DFT (r2SCAN) gives BaGa(BO3)F2 (P63/m) a modulus of rigidity of 43 GPa and a Young's modulus E of 109 GPa.
DFT (r2SCAN) gives V2Ge2C (P63/mmc) a modulus of rigidity of 90 GPa and a Young's modulus E of 229 GPa.
DFT (r2SCAN) predicts that MgHfO3 (R-3) has a modulus of rigidity of 82 GPa and a Young's modulus E of 211 GPa.
DFT (r2SCAN) gives ZrSn2 (Fddd) a modulus of rigidity of 60.6 GPa, a Young's modulus E of 150 GPa, a Poisson ratio (ν) of 0.24, a density of 7.98 g/cm³, an inverse volume compressibility of 92.9 GPa and a universal elastic anisotropy (A$_U$) of 0.50.
DFT (r2SCAN) gives Sc$_2$ZrWOs$_4$ (#123) a modulus of rigidity of 121 GPa and a Young's modulus E of 310 GPa.
r²SCAN+U gives LuMnO$_3$ (lutetium manganite) (#62) a modulus of rigidity of 77.4 GPa, a Young's modulus E of 203 GPa, a Poisson ratio (ν) of 0.31, a density of 8.38 g/cm³, an inverse volume compressibility of 181 GPa and a universal elastic anisotropy (A$_U$) of 0.27.
DFT (r2SCAN) predicts that BaLaAu3 (Cmcm) has a modulus of rigidity of 19.7 GPa, a Young's modulus E of 53.1 GPa, a Poisson ratio (ν) of 0.34, a density of 10.2 g/cm³, an inverse volume compressibility of 55.4 GPa and a universal elastic anisotropy (A$_U$) of 0.56.
DFT (r2SCAN) predicts that Ca$_2$CuO$_3$ (dicalcium cuprate) (#71) has a modulus of rigidity of 71 GPa and a Young's modulus E of 179 GPa.
DFT (r2SCAN) gives BiCuTe2 (P3m1) a modulus of rigidity of 22 GPa and a Young's modulus E of 58 GPa.
DFT (r2SCAN) predicts that KBaBi$_2$MnFe$_3$O$_{10}$ (#25) has a modulus of rigidity of 57 GPa and a Young's modulus E of 147 GPa.
r²SCAN+rVV10 predicts that Ba$_2$AlBiSb (#59) has a modulus of rigidity of 14.9 GPa, a Young's modulus E of 38.4 GPa, a Poisson ratio (ν) of 0.29, a density of 5.54 g/cm³, an inverse volume compressibility of 29.9 GPa and a universal elastic anisotropy (A$_U$) of 0.29.
DFT (r2SCAN) predicts that IrIn2Ga (I41/amd) has a modulus of rigidity of 28.2 GPa, a Young's modulus E of 74.9 GPa, a Poisson ratio (ν) of 0.33, a density of 6.79 g/cm³, an inverse volume compressibility of 71.1 GPa and a universal elastic anisotropy (A$_U$) of 8.8.
DFT (r2SCAN) predicts that Rh$_4$CuZn$_5$ (#123) has a modulus of rigidity of 75.7 GPa, a Young's modulus E of 199 GPa, a Poisson ratio (ν) of 0.31, a density of 10.1 g/cm³, an inverse volume compressibility of 179 GPa and a universal elastic anisotropy (A$_U$) of 0.95.
DFT (r2SCAN) gives Y$_2$PtAu (#38) a modulus of rigidity of 30.0 GPa, a Young's modulus E of 82.0 GPa, a Poisson ratio (ν) of 0.36, a density of 10.3 g/cm³, an inverse volume compressibility of 99.4 GPa and a universal elastic anisotropy (A$_U$) of 0.53.
DFT (r2SCAN) gives ScGaAlN$_3$ (#9) a modulus of rigidity of 80 GPa and a Young's modulus E of 210 GPa.
r²SCAN+rVV10 predicts that PKU-5 (Al4B6O15) has a modulus of rigidity of 81 GPa and a Young's modulus E of 196 GPa.
DFT (r2SCAN) gives Ti$_6$ON$_2$ (#58) a modulus of rigidity of 117 GPa and a Young's modulus E of 295 GPa.
r²SCAN+rVV10 gives BaSeO3 (P21/m) a modulus of rigidity of 29 GPa and a Young's modulus E of 74 GPa.
DFT (r2SCAN) predicts that Pt$_5$Ge$_2$ (#15) has a modulus of rigidity of 55 GPa and a Young's modulus E of 150 GPa.
DFT (r2SCAN) predicts that NiCo$_3$Sn$_6$Te$_6$ (#148) has a modulus of rigidity of 43 GPa and a Young's modulus E of 108 GPa.
DFT (r2SCAN) gives La$_2$Pd$_3$ZnGa$_4$ (#115) a modulus of rigidity of 20.0 GPa, a Young's modulus E of 56.2 GPa, a Poisson ratio (ν) of 0.41, a density of 7.95 g/cm³, an inverse volume compressibility of 101 GPa and a universal elastic anisotropy (A$_U$) of 2.9.
DFT (r2SCAN) predicts that Ba$_3$Au$_4$Ge$_4$ (#71) has a modulus of rigidity of 25.7 GPa, a Young's modulus E of 67.5 GPa, a Poisson ratio (ν) of 0.31, a density of 8.78 g/cm³, an inverse volume compressibility of 60.0 GPa and a universal elastic anisotropy (A$_U$) of 0.16.
DFT (r2SCAN) predicts that SrRuAsF (P4/nmm) has a modulus of rigidity of 44.9 GPa, a Young's modulus E of 114 GPa, a Poisson ratio (ν) of 0.27, a density of 6.40 g/cm³, an inverse volume compressibility of 80.7 GPa and a universal elastic anisotropy (A$_U$) of 0.48.
DFT (r2SCAN) gives LaMgPd$_2$Ge$_2$ (#164) a modulus of rigidity of 42.9 GPa, a Young's modulus E of 113 GPa, a Poisson ratio (ν) of 0.31, a density of 7.40 g/cm³, an inverse volume compressibility of 99.0 GPa and a universal elastic anisotropy (A$_U$) of 1.2.